Calculated properties

PBE run on CdFeO2 (Pmmm) finished: cell volume = 48.20 Å³, number of formula units Z = 1, volume per atom = 12.05 Å³
r²SCAN+rVV10 run on Pb2SSe (P4/nmm) finished: cell volume = 221.4 Å³, number of atoms in the cell = 8
HSE06 run on CaNa2SiSe4 (I-42m) finished: cell volume (Z = 2) = 425.2 Å³
r²SCAN+rVV10 run on half-Heusler BiMgLi (F-43m) finished: cell volume (Z = 4) = 307.8 Å³
PBE run on Mg2GeSnO6 (Cc) finished: cell volume = 529.1 Å³, number of formula units Z = 4
PBE+D3(BJ) run on CdAg2SiSe4 (I-4) finished: cell volume (Z = 2) = 408.4 Å³
r2SCAN run on MoWSiGe3 (Cm) finished: cell volume = 175.5 Å³, number of formula units Z = 2
PBEsol run on Au6TaMg (P4/mmm) finished: cell volume = 137.4 Å³, number of formula units Z = 1, volume per atom = 17.18 Å³
r2SCAN run on PdRhY2 (Fm-3m) finished: cell volume (Z = 4) = 330.4 Å³
r2SCAN run on LiCs2PS4 (Fddd) finished: cell volume = 1989 Å³, number of atoms in the cell = 64, volume per atom = 31.08 Å³
rev-vdW-DF2 run on RbClO3 (rubidium chlorate) (R3m) finished: cell volume (hexagonal axes, Z = 3) = 258.0 Å³
PBEsol run on AlScN2 (C2/m) finished: cell volume = 236.4 Å³, number of formula units Z = 6
r2SCAN run on CaHfO3 (Cmcm) finished: cell volume = 514.4 Å³, number of atoms in the cell = 40
r2SCAN run on Cu4Si (I4/m) finished: cell volume (Z = 2) = 115.6 Å³, volume per atom = 11.56 Å³
r²SCAN+rVV10 run on Sn3Ag2Se8 (C2/m) finished: cell volume (Z = 2) = 665.4 Å³
Stillinger-Weber (force field) run on CdZn4Se5 (I-4m2) finished: cell volume = 474.1 Å³, number of atoms in the cell = 20
PBEsol run on In2B2PSbAs2 (Pm) finished: cell volume = 163.3 Å³, number of atoms in the cell = 8
r²SCAN+rVV10 run on AgAcCaTe3 (P2_1/m) finished: cell volume (Z = 2) = 390.4 Å³
PBEsol run on antifluorite Li2Se (Fm-3m) finished: cell volume (12 atoms) = 209.4 Å³
MACE-MPA-0 (machine-learned potential) run on NiPtLuSi2 (I4mm) finished: cell volume (Z = 2) = 158.5 Å³
r2SCAN run on NiF4 (nickel tetrafluoride) (C2/m) finished: cell volume (20 atoms) = 226.8 Å³, volume per atom = 11.34 Å³
r2SCAN run on SnZnSc (Cmcm) finished: cell volume (12 atoms) = 237.7 Å³, volume per atom = 19.81 Å³
r2SCAN run on Heusler MnNi2Ge finished: cell volume = 191.8 Å³, number of atoms in the cell = 16
PBE run on Co9SmGe4 (I4/mcm) finished: cell volume (56 atoms) = 731.9 Å³